| Crystal | Symmetry | Method | Result |
|---|---|---|---|
| Pt₃Co₃Mg₂C₂ | P4̄m2 | r2SCAN | cell volume 128.5 Å³; number of formula units Z 1 |
| SnIn₄ | I4/m | r2SCAN+rVV10 | cell volume 259.7 Å³; number of atoms in the cell 10; volume per atom 25.97 Å³ |
| ordered Ga₀.₅In₀.₅As₀.₇₅Sb₀.₂₅ | Fmm2 | HISS | cell volume (32 atoms) 849.0 Å³ |
| V4Ga2CN | P-3m1 | r2SCAN | cell volume (Z = 1) 93.12 Å³; volume per atom 11.64 Å³ |
| ZnMgS₂ | Cm | PBEsol | cell volume 500.6 Å³; number of formula units Z 6 |
| Rh₃LaGe₂ | Imma | r2SCAN | cell volume 417.6 Å³; number of formula units Z 4 |
| AuNi₃N | Pm3̄m | PBEsol | cell volume 53.98 Å³; number of atoms in the cell 5 |
| In5Br4Cl | R-3m | r2SCAN+rVV10 | cell volume (hexagonal axes) 1030 Å³; number of formula units Z 3 |
| Zn₃MnCa₂Ge₄ | P4̄m2 | r2SCAN | cell volume (Z = 1) 191.5 Å³ |
| MoTaB₄ | P6/mmm | r2SCAN | cell volume 53.52 Å³; number of atoms in the cell 6 |
| Cs2AgLaCl6 | Fm-3m | PET-OMat-S (machine-learned potential) | cell volume 1365 Å³; number of atoms in the cell 40 |
| BiPd | P6₃/mmc | PBEsol | cell volume (Z = 2) 88.34 Å³; volume per atom 22.09 Å³ |